1. orthorhombic Hf$_{4}$Zr$_{3}$In (space group Immm, no. 71): DFT (r2SCAN) N(E$_{F}$) 0.98 per eV per atom
2. TiRhIrZn (space group F-43m): DFT (r2SCAN) N(E$_{F}$) 0.092 per eV per atom
3. V2Mo (space group Fmmm): DFT (r2SCAN) N(E$_{F}$) 1.04 per eV per atom
4. tetragonal ZrTi$_{3}$Fe$_{2}$ (space group P4/mmm, no. 123): DFT (r2SCAN) N(E$_{F}$) 0.91 per eV per atom
5. rhombohedral Y$_{8}$AuAs$_{3}$Te$_{4}$ (space group R$\bar{3}$m, no. 166): r2SCAN+rVV10 N(E$_{F}$) 0.43 per eV per atom
6. orthorhombic VFeB$_{3}$ (space group Cmcm, no. 63): DFT (r2SCAN) N(E$_{F}$) 0.36 per eV per atom
7. tetragonal Sr$_{3}$Mg$_{4}$ (space group I4/mmm, no. 139): DFT (r2SCAN) N(E$_{F}$) 0.72 per eV per atom
8. PrIr₂B₂ (space group Fddd, #70): DFT (r2SCAN) N(E$_{F}$) 0.40 per eV per atom
9. CeAgAsO (space group P4/nmm): DFT (r2SCAN) N(E$_{F}$) 0.22 per eV per atom
10. trigonal V$_{8}$Al$_{4}$CN$_{3}$ (space group P$\bar{3}$m1, no. 164): DFT (r2SCAN) N(E$_{F}$) 0.56 per eV per atom
11. Mg5Ag4Ga (space group P4/mmm): DFT (r2SCAN) N(E$_{F}$) 0.29 per eV per atom
12. tetragonal Nb$_{3}$Mo$_{2}$ (space group I4/mmm, no. 139): DFT (r2SCAN) N(E$_{F}$) 0.63 per eV per atom
13. tetragonal Sr$_{2}$Rh$_{3}$AgSb$_{4}$ (space group P$\bar{4}$m2, no. 115): DFT (r2SCAN) N(E$_{F}$) 0.50 per eV per atom
14. Zr3Zn (space group Pmma): DFT (r2SCAN) N(E$_{F}$) 0.73 per eV per atom
15. orthorhombic SrRh (space group Pnma, no. 62): DFT (r2SCAN) N(E$_{F}$) 0.46 per eV per atom
16. tetragonal In$_{3}$SbTe$_{2}$ (space group I4/mmm, no. 139): r2SCAN+rVV10 N(E$_{F}$) 0.29 per eV per atom
17. orthorhombic V$_{2}$NiPd$_{6}$ (space group Fmmm, no. 69): DFT (r2SCAN) N(E$_{F}$) 0.70 per eV per atom
18. Dy2PdGe6 (space group Cmce): DFT (r2SCAN) N(E$_{F}$) 0.18 per eV per atom
19. Ag2Au2Bi (space group C2/m): DFT (r2SCAN) N(E$_{F}$) 0.25 per eV per atom
20. Ni8PtB2 (space group C2/m): DFT (r2SCAN) N(E$_{F}$) 0.79 per eV per atom
21. Ba2Mg3AlGe4 (space group P-4m2): DFT (r2SCAN) N(E$_{F}$) 0.17 per eV per atom
22. orthorhombic SrPtAs$_{2}$ (space group Cmcm, no. 63): DFT (r2SCAN) N(E$_{F}$) 0.29 per eV per atom
23. orthorhombic Ru$_{2}$SnP (space group Pmmn, no. 59): DFT (r2SCAN) N(E$_{F}$) 0.51 per eV per atom
24. tetragonal SrMnRhP$_{2}$ (space group I$\bar{4}$m2, no. 119): DFT (r2SCAN) N(E$_{F}$) 0.39 per eV per atom
25. orthorhombic Ca$_{6}$GaSi$_{2}$ (space group Immm, no. 71): DFT (r2SCAN) N(E$_{F}$) 0.51 per eV per atom
26. orthorhombic Ta$_{6}$Si$_{5}$ (space group Ibam, no. 72): DFT (r2SCAN) N(E$_{F}$) 0.44 per eV per atom
27. monoclinic W$_{2}$Rh$_{3}$Pt$_{3}$ (space group Pm, no. 6): DFT (r2SCAN) N(E$_{F}$) 0.98 per eV per atom
28. tetragonal Y$_{2}$Hf$_{2}$Sn$_{2}$N (space group I4/mmm, no. 139): DFT (r2SCAN) N(E$_{F}$) 0.69 per eV per atom
29. Sr3Ni2Si3 (space group Cmcm): DFT (r2SCAN) N(E$_{F}$) 0.59 per eV per atom
30. Fe2NiCuN (space group P4/mmm): DFT (r2SCAN) N(E$_{F}$) 0.63 per eV per atom
31. orthorhombic TiRhPdAu (space group Pmmm, no. 47): DFT (r2SCAN) N(E$_{F}$) 0.19 per eV per atom
32. cubic ScPd$_{2}$Sb (space group Fm$\bar{3}$m, no. 225): DFT (r2SCAN) N(E$_{F}$) 0.32 per eV per atom